DFT results

Crystal & Space group & Functional & Remark & Result \\
\hline
Cs6PtTe2 & Fm-3m & r2SCAN+rVV10 & - & total spin moment per formula unit 0.00 μB \\
Pd2NiIn & P4/mmm & DFT (LDA) & - & net moment per formula unit 0.26 μB \\
CrS & P63/mmc & HSEsol & not the ground state & magnetic moment 4.0 μB/formula unit \\
Na2WO4 (sodium tungstate) & C2/c & r2SCAN+rVV10 & - & total spin moment 0.00 μB/formula unit \\
CeNi3 & P63/mmc & DFT-r2SCAN & - & net moment 0.1 μB/formula unit \\
RbRuO3 & P21/c & DFT-HSE06 & not the ground state; doubtful & magnetic moment per formula unit 1.00 μB \\
Zr3MnRu2 & P4/mmm & DFT-r2SCAN & - & net moment 0.00 μB/formula unit \\
N4S4O2 & P21/c & r2SCAN+rVV10 & - & magnetic moment per formula unit 0.00 μB \\
Hf2SiTe2 & R3m & r2SCAN+rVV10 & - & magnetic moment per formula unit 0.00 μB \\
MnNiZn3Cd3 & Amm2 & DFT-PBEsol & another spin order may be lower & total moment μ_tot 3.25 μB per formula unit \\
Mn2NiPd & P4/mmm & LDA (VWN) & - & magnetic moment 0.00 μB/formula unit \\
Tl4Si2Te5Se & P21 & r2SCAN+rVV10 & - & total magnetic moment 0.00 μB/formula unit \\
Ca2RhSi & Cc & DFT-r2SCAN & - & magnetic moment 0.00 μB/formula unit \\
CoCu & P4/mmm & DFT-PBEsol & - & total spin moment per formula unit 1.67 μB \\
ThNb3O9 & P21/m & DFT-r2SCAN & - & total magnetic moment 1.00 μB per formula unit \\
FeCl2 (ferrous chloride) & C2/m & optB86b-vdW & not the ground state & magnetic moment 0.00 μB per formula unit \\